Computed values

tetragonal F1 K5 O16 Pr4 Si4 (I4̄, tetragonal) / HSE06 (remark: 4f levels left out) / theoretical minimum direct energy gap 6.84 eV
orthorhombic Au1 Ca1 Ni1 (Imma, orthorhombic) / r2SCAN / Ca 3d projected DOS at the Fermi level (states/eV per Ca atom) 0.18 / Ni 3d projected DOS at the Fermi level (states/eV per Ni atom) 0.47 / Au 5d projected DOS at the Fermi level (states/eV per Au atom) 0.079
wurtzite GaN (P63mc), As on N's site next to F on N's site / HSE06 (remark: shallow levels aren't counted) / maximum stable charge 2 e / lowest charge at which the defect is stable 0 e
rhombohedral Ag1 K5 Sb2 (R3̄m, rhombohedral) / r2SCAN+rVV10 / energy above the convex hull 0.0 meV atom⁻¹ / cohesion energy 2.19 eV/atom / theoretical density 3.12 g/cm3 / formation enthalpy with spin-orbit coupling -0.515 eV/atom
cubic Ba1 Ca1 In1 Mg1 (F4̄3m, cubic) / r2SCAN / modulus of rigidity (G) 15.8 GPa / Young's modulus E 39.4 GPa / Poisson's ratio σ 0.25 / theoretical density 3.82 g/cm3 / hydrostatic bulk modulus 26.1 GPa / AU 2.0
rhombohedral Bi1 Mg1 O3 (R3, rhombohedral) / r2SCAN + SOC (remark: The undoped crystal's own electrons and holes change the coefficient by 10 μV/K or more up to 10¹⁸ per cm³ at 900 K, and the second set's often at heavier doping and lower temperature too. Those values hang on the gap, and on giving electrons and holes the same relaxation time. r2SCAN usually makes a gap too narrow. HSE06 gives these bands a gap of 1.97 eV) / undoped thermopower at 900 K with ∇T along a -233 μV/K / intrinsic Seebeck coefficient along the c axis at 900 K -300 μV/K
KTi2F7 (P2/m) / r2SCAN+U / theoretical density 3.34 g/cm3 / energy above the convex hull of competing phases 3 meV atom⁻¹
tetragonal Ba2 O2 Se2 Sn1 (I4/mmm, tetragonal) / r2SCAN / ΔHf -2.08 eV/atom
HoOCl (P4/nmm), at 600 K / r2SCAN / median phonon group velocity (heat-carrying modes, κ_max direction) 2.3 km/s / median phonon lifetime (heat-carrying modes, κ_max direction) 1.4 ps
half-Heusler TiNiSb / HSE06, corrected for spin-orbit coupling / ΔHf -0.61 eV/atom
monoclinic Ac2 Cs2 Se6 Zr1 (C2/m, monoclinic), thulium atom occupying an actinium lattice site, in the growth limit that most favours this defect / r2SCAN+rVV10 with HSE06 band edges / formation energy E_f of the defect with charge +2 for a Fermi level at the top of the valence band -0.51 eV / formation energy E_f of the defect with charge +1 for a Fermi level at the top of the valence band -0.45 eV / formation energy E_f of the defect with charge 0 for a Fermi level at the top of the valence band 0.06 eV
cubic ordered Mg₀.₂₅Cd₀.₇₅Se (P4̄3m, cubic), holes / HSE06 + SOC / maximum PF/τ at room temperature 7.7 ×10¹⁰ W/(m K² s) / maximum PF/τ at 600 K 26 ×10¹⁰ W/(m K² s) / maximum PF/τ at 900 K 51 ×10¹⁰ W/(m K² s)
FeCoSn3Si (C2) / PBEsol / net spin moment 0.10 μB per atom
rhombohedral C2 Mo1 Ti1 (R3̄m, rhombohedral), (101̄4) surface, outermost layer C2 Mo1 Ti1, subsurface C2 Mo1 Ti1 / r2SCAN / surface relaxation Δz of the outer C atoms (relative to the slab center, outward positive) 0.04 angstrom / surface relaxation Δz of the outer Mo atoms (relative to the slab center, outward positive) -0.18 angstrom / surface relaxation Δz of the outer Ti atoms (relative to the slab center, outward positive) -0.09 angstrom
RbPuO3Cl (P21/m) / r2SCAN / theoretical band gap 1.32 eV
tetragonal Ag1 Bi1 Cr2 O8 (I4̄, tetragonal), n-type carriers / HSE06 + SOC / S at carrier concentration 1e+18 cm⁻³ and T = 600 K -739 μV/K / S at carrier concentration 1e+19 cm⁻³ and T = 600 K -541 μV/K / S at carrier concentration 1e+20 cm⁻³ and T = 600 K -344 μV/K / S at carrier concentration 1e+21 cm⁻³ and T = 600 K -156 μV/K
orthorhombic C1 Ge1 Mn3 (Cmcm, orthorhombic) / r2SCAN / main component Vzz of the EFG tensor at Ge 8.97 ×10²¹ V/m² / Ge-site field-gradient asymmetry parameter 0.66 / magnitude of CQ(Ge) 42.5 MHz / highest zero-field quadrupole resonance frequency of the Ge nuclei 6.83 MHz / main component Vzz of the EFG tensor at C -0.80 ×10²¹ V/m² / C-site field-gradient asymmetry parameter 0.39
triclinic C₁₅H₁₆Cl₂N₂Pd (P1̄, triclinic) / r2SCAN+rVV10 / electron effective mass me* (5° off the b-axis) 4.7 m₀ / electron effective mass me* at 26° from a 31 m₀
monoclinic La2 Ni1 O6 Zn1 (C2/m, monoclinic) / r2SCAN+U / Ni 3d electron count per atom (filled states) 8.0 / barycentre of the filled part of the Ni 3d band referenced to the valence band edge Ev -3.53 eV / O 2p electron count per atom (filled states) 4.9 / barycentre of the filled part of the O 2p band referenced to the valence band edge Ev -2.25 eV
monoclinic Ba1 Cu2 F7 (C2/c, monoclinic) / r2SCAN / theoretical density 5.19 g/cm3
trigonal ordered Cs₁.₅Rb₀.₅HgCl₄ (P3̄m1, trigonal) / r2SCAN+rVV10 / main component Vzz of the EFG tensor at Rb -4.61 ×10²¹ V/m² / Rb-site field-gradient asymmetry parameter 0.00 / magnitude of CQ(Rb) 14.9 MHz / highest zero-field quadrupole resonance frequency of the Rb nuclei 7.44 MHz
cubic Al1 Co1 Y4 (F4̄3m, cubic) / r2SCAN + SOC / orbital moment of Co for a-axis magnetisation 0.030 Bohr magnetons
monoclinic Bi1 Sb7 Te12 (C2/m, monoclinic), n-type carriers / r2SCAN + SOC (remark: The undoped crystal's own electrons and holes change the coefficient by 10 μV/K or more up to 10¹⁸ per cm³ at 300 K, up to 10¹⁹ at 600 K and up to 10²⁰ at 900 K, and the second set's often at heavier doping and lower temperature too. Those values, of which some even have their sign reversed, hang on the gap, and on giving electrons and holes the same relaxation time. r2SCAN usually makes a gap too narrow. In the DFT code and without spin-orbit coupling, HSE06 gives these bands a gap of 0.48 eV) / S at carrier concentration 1e+18 cm⁻³ and T = 900 K 43 μV/K / S at carrier concentration 1e+19 cm⁻³ and T = 900 K 15 μV/K / S at carrier concentration 1e+20 cm⁻³ and T = 900 K -108 μV/K / S at carrier concentration 1e+21 cm⁻³ and T = 900 K -56 μV/K
tetragonal Na1 S2 (I4̄2d, tetragonal), arsenic atom occupying a sulfur lattice site, Wyckoff position 16e at (0.12, 0.65, 0.65) / DD-RSH-CAM / donor level (0/1+) above Ev 1.38 eV / donor level (0/1+) below Ec 2.72 eV / acceptor level (1-/0) above Ev 2.41 eV / acceptor level (1-/0) below Ec 1.68 eV
hexagonal C1 Ga1 Nb1 Zr1 (P6̄m2, hexagonal), ordered P6̄m2 structure with 0% unlike-atom pairs / SG4 / mean density of states in a window of roughly ±0.4 eV centred on EF 0.403 states/eV per atom
TiMn2Pt (P4/mmm) / r2SCAN / magnitude of the Ti spin magnetic moment with spin-orbit coupling 1.10 Bohr magnetons / magnitude of the Mn spin magnetic moment with spin-orbit coupling 3.56 Bohr magnetons / net spin moment with SOC 5.84 μB per formula unit
FeSi-type PtGa, n-type carriers / r2SCAN + SOC (remark: The undoped crystal's own electrons and holes change the coefficient by 10 μV/K or more up to 10²¹ per cm³ at 300 K, up to 10²¹ at 600 K and up to 10²¹ at 900 K, and the second set's often at heavier doping and lower temperature too. Those values, of which some even have their sign reversed, hang on the overlap, and on giving electrons and holes the same relaxation time. HSE06 gives these bands no gap) / S at carrier concentration 1e+18 cm⁻³ and T = 900 K 36 μV/K / S at carrier concentration 1e+19 cm⁻³ and T = 900 K 36 μV/K / S at carrier concentration 1e+20 cm⁻³ and T = 900 K 35 μV/K / S at carrier concentration 1e+21 cm⁻³ and T = 900 K 22 μV/K
Mn3Co4Al (I4/mmm), (314) surface / r2SCAN / workfunction 4.26 eV
Cd2BeTe3 (Cc) / Boltzmann equation in r2SCAN+rVV10 / relative coherence contribution to the lattice thermal conductivity at room temperature (BTE, r2SCAN) 1.99 % / lattice thermal conductivity anisotropy ratio κ_max/κ_min at room temperature (BTE, r2SCAN) 1.14 / 300 K lattice thermal conductivity (LTC) in the lowest-κ direction from r2SCAN Boltzmann transport calculations 3.93 W/(m K) / mean relative phonon linewidth at room temperature (BTE, r2SCAN) 1.19 % / r2SCAN BTE lattice thermal conductivity at room temperature, averaged over x, y and z 4.13 W/(m K)
monoclinic Br6 Pb2 Pd1 (P2₁/c, monoclinic) / r2SCAN+rVV10 / Pb 6s electron count per atom (filled states) 2.0 / barycentre of the filled part of the Pb 6s band referenced to the valence band edge Ev -7.00 eV / Pb 6p electron count per atom (filled states) 1.4 / Pd 4d electron count per atom (filled states) 8.9 / barycentre of the filled part of the Pd 4d band referenced to the valence band edge Ev -1.93 eV / Br 4p electron count per atom (filled states) 5.3
tetragonal Fe3 Rh4 Si1 (I4/mmm, tetragonal) / r2SCAN + SOC / magnetic anisotropy constant K -0.91 MJ/m³ / E_MCA -0.20 meV per magnetic atom / net spin magnetization 1.39 T
SnAu2SbBi2 (Cm), at 1 GPa / HSE06 / theoretical band gap 0.00 eV